Calculated properties

[r2SCAN] Ti2Ge3Si in Pmma: mean Bader effective charge QB of Ti = 1.30 e, mean Bader effective charge QB of Ge = -0.73 e, mean Bader effective charge QB of Si = -0.41 e
[r2SCAN] V8Al4C3N in P-3m1: electric field gradient (EFG) Vzz at nitrogen nuclei = 0.01 ×10²¹ V/m²
[r2SCAN+rVV10] BiInS2 in R3m: effective mass of electrons = 0.37 mₑ
[r2SCAN+U] Bi3FeCr2O12 in C2/c: net magnetization = 0.00 Bohr magnetons per atom